[r2SCAN + spin-orbit coupling] MnAu4 (space group I4/m): total spin magnetisation (μ₀M_spin) = 0.59 T; vs measured: saturation moment per atom 0.83 μB (Ni4Mo type, 0 K, ordered state)
[r2SCAN + spin-orbit coupling] FeCo2Pt6 (space group C2/m): total spin magnetisation (μ₀M_spin) = 0.86 T